At the HSE06+SOC level, In$_{0.625}$Al$_{0.1875}$Ga$_{0.1875}$As/GaAs$_{1-x}$Sb$_{x}$ (x = 0.6875), pseudomorphic on InP(001) shows a CBO (second layer − the first layer) of 0.452 eV, a VBO (first layer − the second layer) of -0.657 eV, a calculated band gap E$_{g}$ of the first layer of 0.856 eV and a calculated band gap E$_{g}$ of the second layer of 0.652 eV.